In0.6875Al0.3125As0.4375P0.5625/Al0.4375In0.5625As on a (110) In0.875Al0.125P substrate was studied in HSE06+SOC, where its electron barrier from the first layer into the second equals -0.0404 eV, its hole barrier from the first layer into the second equals -0.215 eV, its theoretical first layer's gap equals 1.59 eV and its theoretical second layer's gap equals 1.33 eV.
Sn0.125Ge0.875/Sn0.03125Si0.96875 on a (110) Si0.25Ge0.75 substrate was studied in HSE06+SOC, where its electron barrier from the first layer into the second equals -0.153 eV, its hole barrier from the first layer into the second equals 0.898 eV, its theoretical first layer's gap equals 0.142 eV and its theoretical second layer's gap equals 0.888 eV.
KTaO3/SrTiO3 on a (001) SrTiO3 substrate was studied in a dielectric-dependent hybrid+SOC (remark: this method failed a lab check: barrier for electrons), where its electron barrier from the first layer into the second equals 0.121 eV.
Within HSE06+SOC, Al0.5625In0.4375As/In0.6875Al0.1875Ga0.125P on a (001) GaAs substrate is found to have an electron barrier from the first layer into the second of -0.056 eV, a hole barrier from the first layer into the second of 0.350 eV, a theoretical first layer's gap of 1.669 eV and a theoretical second layer's gap of 1.962 eV.